Computed values

According to r²SCAN, monoclinic Ac2NSeI (C2/m) has an average distance from Se to its 5 nearest neighbors of 3.166 angstrom.